Crystal & Symmetry & Functional & Remark & Result & experimental value \\
\hline
YTeO$_3$(NO$_3$) & Cmce, no. 64 & DFT-HSE06 & - & electronic permittivity 3.16; refractive index 1.78; birefringence 0.075; reflectance below the gap 0.078; electronic polarisability 12.8 Å³ per formula unit & - \\
γ-cuprous bromide & - & DFT-r2SCAN & - & electronic permittivity 5.08; ionic permittivity 2.19; refractive index 2.25; birefringence 0.000; reflectance below the gap 0.149; electronic polarisability 6.22 Å³ per formula unit & electronic permittivity 4.4 (optical dielectric constant), refractive index 2.09 (at 656 nm) \\
GdFeO3-type SmTiO$_3$ & - & DFT-HSE06 & - & electronic permittivity 4.92; refractive index 2.22; birefringence 0.055; reflectance below the gap 0.143; electronic polarisability 8.15 Å³ per formula unit & - \\
ZnWN2 & P63/mmc & DFT-r2SCAN & - & electronic permittivity 11.9; ionic permittivity 17.9; refractive index 3.46; birefringence 0.741; reflectance below the gap 0.304; electronic polarisability 7.37 Å³ per formula unit & - \\
Ruddlesden-Popper BaLa$_2$Fe$_2$O$_7$ & - & DFT-HSE06 & - & electronic permittivity 4.96; refractive index 2.23; birefringence 0.031; reflectance below the gap 0.144; electronic polarisability 21.9 Å³ per formula unit & - \\
CaAg$_2$GeS$_4$ & I222, no. 23 & DFT-HSE06 & - & electronic permittivity 5.81; refractive index 2.41; birefringence 0.237; reflectance below the gap 0.171; electronic polarisability 25.8 Å³ per formula unit & - \\
TlBe$_2$F$_5$ & C2/c, no. 15 & DFT-r2SCAN & has imaginary modes & electronic permittivity 2.24; refractive index 1.50; birefringence 0.030; reflectance below the gap 0.040; electronic polarisability 8.00 Å³ per formula unit; highest polar longitudinal frequency 1015 cm-1 & - \\
KCoP$_3$O$_9$ & P-6c2, no. 188 & DFT-HSE06 & - & electronic permittivity 2.45; refractive index 1.57; birefringence 0.004; reflectance below the gap 0.049; electronic polarisability 14.6 Å³ per formula unit & - \\
SnVF$_4$ & C2/c, no. 15 & DFT-HSE06 & - & electronic permittivity 2.98; refractive index 1.73; birefringence 0.071; reflectance below the gap 0.071; electronic polarisability 8.32 Å³ per formula unit & - \\
Tb$_3$GaO$_6$ & Cmc2$_1$, no. 36 & DFT-HSE06 & - & electronic permittivity 3.71; refractive index 1.93; birefringence 0.034; reflectance below the gap 0.100; electronic polarisability 15.2 Å³ per formula unit & - \\
ZnMnIn$_4$S$_8$ & Cm, no. 8 & r²SCAN+rVV10 and PBEsol+U & - & electronic permittivity 6.76; ionic permittivity 4.20; refractive index 2.60; birefringence 0.032; reflectance below the gap 0.197; electronic polarisability 50.8 Å³ per formula unit & - \\
manganese(II) metavanadate & C2/c, no. 15 & r²SCAN+U and HSE06 & - & electronic permittivity 4.11; ionic permittivity 4.59; refractive index 2.03; birefringence 0.045; reflectance below the gap 0.115; electronic polarisability 15.4 Å³ per formula unit & - \\